First-principles data

Compound, Symmetry, Case, Functional, Remark, Result, measured
AgCMnY2, P4/mmm, -, r2SCAN meta-GGA, -, E above hull 0.0 meV per atom; energy of cohesion 4.77 eV atom⁻¹; N(E_F) 0.38 per eV per atom; Sommerfeld constant without mass enhancement 4.45 mJ/(mol K²); D_calc 6.04 g/cm^3, -
MnAg4Au3, C2/m, -, r2SCAN meta-GGA, -, E above hull 85 meV per atom; energy of cohesion 3.18 eV atom⁻¹; N(E_F) 0.35 per eV per atom; Sommerfeld constant without mass enhancement 6.48 mJ/(mol K²); D_calc 13.02 g/cm^3; SOC-corrected formation energy -0.063 eV atom⁻¹, -
ordered Mg0.25Cd0.75O, P-43m, -, r2SCAN meta-GGA, -, S_vib at 50 K 6.8 J/(mol K); S_vib at 100 K 17.6 J/(mol K); S_vib at 200 K 36.0 J/(mol K); S_vib at 298 K 51.0 J/(mol K); S_vib at 600 K 82.2 J/(mol K); S_vib at 1000 K 106.8 J/(mol K), -
SrNiGeZn2, Cmcm, -, PBEsol+DMFT, -, electronic specific-heat coefficient γ 4.725 mJ/(mol K²), -
In4IrPdSc2, Amm2, -, r2SCAN meta-GGA, -, E above hull 58 meV per atom; energy of cohesion 4.21 eV atom⁻¹; N(E_F) 0.51 per eV per atom; Sommerfeld constant without mass enhancement 9.60 mJ/(mol K²); D_calc 8.59 g/cm^3; SOC-corrected formation energy -0.596 eV atom⁻¹, -
Pr3Tl, Pm-3m, -, r2SCAN meta-GGA, -, E above hull 7 meV per atom; N(E_F) 1.01 per eV per atom; Sommerfeld constant without mass enhancement 9.56 mJ/(mol K²); D_calc 8.19 g/cm^3; M_tot (excl. 4f) 1.11 μB per formula unit; SOC-corrected formation energy -0.308 eV atom⁻¹, -
AgMnPSr, P4/nmm, -, r2SCAN meta-GGA, -, E above hull 67 meV per atom; energy of cohesion 3.50 eV atom⁻¹; N(E_F) 0.36 per eV per atom; Sommerfeld constant without mass enhancement 3.36 mJ/(mol K²); D_calc 5.30 g/cm^3, -
Sn0.31Zn0.3Si0.24Ga0.15O1.625 glass, -, -, r2SCAN+rVV10, a learned potential made the glass, S_vib at T = 300 K 2.30 k_B per atom; vibrational zero-point energy 76.0 meV per atom, -
La6ScGe2S14, P3, -, r2SCAN meta-GGA, -, E above hull 21 meV per atom; energy of cohesion 5.32 eV atom⁻¹; N(E_F) 0.19 per eV per atom; Sommerfeld constant without mass enhancement 10.3 mJ/(mol K²); D_calc 4.43 g/cm^3, -
GeNa2O4Yb, I-42m, -, r2SCAN meta-GGA, -, constant-volume heat capacity at 50 K 32.8 J/(mol K); constant-volume heat capacity at 100 K 77.6 J/(mol K); constant-volume heat capacity at 200 K 134.4 J/(mol K); constant-volume heat capacity at 298 K 161.6 J/(mol K); constant-volume heat capacity at 600 K 188.0 J/(mol K); constant-volume heat capacity at 1000 K 195.2 J/(mol K), -
GdF3 (gadolinium(III) fluoride), Pnma, -, r2SCAN meta-GGA, -, S_vib at 50 K 6.0 J/(mol K); S_vib at 100 K 24.8 J/(mol K); S_vib at 200 K 65.6 J/(mol K); S_vib at 298 K 98.4 J/(mol K); S_vib at 600 K 162.8 J/(mol K); S_vib at 1000 K 212.8 J/(mol K), "standard entropy 114.8 J/(mol K) (orthorhombic, 298 K)"
Tm2Ni2Al, Immm, -, r2SCAN meta-GGA, -, E above hull 0.0 meV per atom; N(E_F) 0.54 per eV per atom; Sommerfeld constant without mass enhancement 6.30 mJ/(mol K²); D_calc 9.00 g/cm^3, -
P3SSe4Y8, R-3m, -, r2SCAN meta-GGA, -, E above hull 0.0 meV per atom; energy of cohesion 5.59 eV atom⁻¹; N(E_F) 0.29 per eV per atom; Sommerfeld constant without mass enhancement 10.7 mJ/(mol K²); D_calc 5.14 g/cm^3, -
InSSc2, P63/mmc, -, "r2SCAN, harmonic, at constant volume", -, harmonic phonon specific heat C_ph at 298 K using the r2SCAN functional 90.8 J/(mol K), -
(11-20) Be6NiZn surface, R-3m, 9.2 Å film, PBEsol+DMFT, -, electronic specific-heat coefficient γ 4.968 mJ/(mol K²), -
HfPt8Rh2, C2/m, -, r2SCAN meta-GGA, -, E above hull 41 meV per atom; energy of cohesion 6.12 eV atom⁻¹; N(E_F) 1.04 per eV per atom; Sommerfeld constant without mass enhancement 27.0 mJ/(mol K²); D_calc 19.09 g/cm^3; SOC-corrected formation energy -0.406 eV atom⁻¹, -
AlLa2Pd4Sn, P-3m1, -, r2SCAN meta-GGA, -, E above hull 61 meV per atom; energy of cohesion 4.76 eV atom⁻¹; N(E_F) 0.59 per eV per atom; Sommerfeld constant without mass enhancement 11.12 mJ/(mol K²); D_calc 8.19 g/cm^3; SOC-corrected formation energy -0.871 eV atom⁻¹, -
AlCu3P2, Pmm2, -, "PET-MAD, harmonic, at constant volume, on a structure that the potential relaxed and DFT didn't", -, harmonic heat capacity at 298 K by a learned potential 133.8 J/(mol K), -
Ga5Sc2Zn, Pbam, -, r2SCAN meta-GGA, -, E above hull 0.0 meV per atom; energy of cohesion 3.48 eV atom⁻¹; N(E_F) 0.30 per eV per atom; Sommerfeld constant without mass enhancement 5.68 mJ/(mol K²); D_calc 6.30 g/cm^3, -
RhRu2U, P4/mmm, -, r2SCAN meta-GGA, -, E above hull 0.0 meV per atom; energy of cohesion 6.34 eV atom⁻¹; N(E_F) 0.69 per eV per atom; Sommerfeld constant without mass enhancement 6.56 mJ/(mol K²); D_calc 14.4 g/cm^3; SOC-corrected formation energy -0.525 eV atom⁻¹, -
C12H12Br4CuN2, P-1, -, PBEsol+DMFT, -, electronic specific-heat coefficient γ 7.84 mJ/(mol K²), -
alpha-ZnC2O4·2H2O, -, -, r2SCAN+rVV10, -, constant-volume heat capacity at 50 K 27 J/(mol K); constant-volume heat capacity at 100 K 74 J/(mol K); constant-volume heat capacity at 200 K 133 J/(mol K); constant-volume heat capacity at 298 K 170 J/(mol K); constant-volume heat capacity at 600 K 234 J/(mol K); constant-volume heat capacity at 1000 K 270 J/(mol K), -
AlAu2Mn, Fm-3m, -, r2SCAN meta-GGA, -, E above hull 16 meV per atom; energy of cohesion 3.78 eV atom⁻¹; N(E_F) 0.36 per eV per atom; Sommerfeld constant without mass enhancement 3.40 mJ/(mol K²); D_calc 12.25 g/cm^3; SOC-corrected formation energy -0.389 eV atom⁻¹, -
Co3PtZn5, Imm2, -, PBEsol+DMFT, -, electronic specific-heat coefficient γ 62.199 mJ/(mol K²), -
Ni2Ga3 IMC, -, -, r2SCAN meta-GGA, -, ΔV/V on formation from the elements -13.6 %; enthalpy of formation from the elements -206.0 kJ/mol; ΔE vs. competing phases -20.0 kJ/mol, -
Ba3Sc2Cr2As2O5, I4/mmm, -, r2SCAN meta-GGA, -, E above hull 0.0 meV per atom; energy of cohesion 5.43 eV atom⁻¹; N(E_F) 0.32 per eV per atom; Sommerfeld constant without mass enhancement 10.6 mJ/(mol K²); D_calc 5.52 g/cm^3, -
Au3CoSc4, P4/mmm, -, r2SCAN meta-GGA, -, E above hull 10 meV per atom; energy of cohesion 4.61 eV atom⁻¹; N(E_F) 0.53 per eV per atom; Sommerfeld constant without mass enhancement 9.92 mJ/(mol K²); D_calc 9.31 g/cm^3; SOC-corrected formation energy -0.749 eV atom⁻¹, -
CaNpP2, R-3m, -, r2SCAN meta-GGA, -, E above hull 7 meV per atom; energy of cohesion 4.72 eV atom⁻¹; N(E_F) 0.30 per eV per atom; Sommerfeld constant without mass enhancement 2.84 mJ/(mol K²); D_calc 5.86 g/cm^3; SOC-corrected formation energy -1.414 eV atom⁻¹, -
NTi5, C2/c, -, PBEsol+DMFT, -, electronic specific-heat coefficient γ 11.862 mJ/(mol K²), -
monoclinic wolframite-type cupric tungstate (CuWO4), -, -, r2SCAN meta-GGA, -, constant-volume heat capacity at 50 K 16.8 J/(mol K); constant-volume heat capacity at 100 K 45.6 J/(mol K); constant-volume heat capacity at 200 K 87.6 J/(mol K); constant-volume heat capacity at 298 K 111.0 J/(mol K); constant-volume heat capacity at 600 K 136.8 J/(mol K); constant-volume heat capacity at 1000 K 144.6 J/(mol K), -
As6Ca3Hf2Ti, C2/m, -, r2SCAN meta-GGA, -, E above hull 7 meV per atom; energy of cohesion 4.70 eV atom⁻¹; N(E_F) 0.15 per eV per atom; Sommerfeld constant without mass enhancement 4.1 mJ/(mol K²); D_calc 6.06 g/cm^3; SOC-corrected formation energy -1.293 eV atom⁻¹, -
Sc8Te, I4/mmm, -, r2SCAN meta-GGA, -, E above hull 135 meV per atom; energy of cohesion 4.01 eV atom⁻¹; N(E_F) 0.90 per eV per atom; Sommerfeld constant without mass enhancement 18.99 mJ/(mol K²); D_calc 3.74 g/cm^3; SOC-corrected formation energy -0.173 eV atom⁻¹, -